Calculated properties

compound; symmetry; theory; result
TiSiC2; No. 115; DFT (PBE); "cell volume 47.35 Å³; number of formula units Z 1; volume per atom 11.84 Å³"
Li2CuAsS4; No. 121; SCAN+rVV10; "unit cell volume 302.1 Å³; number of formula units Z 2; volume per atom 18.88 Å³"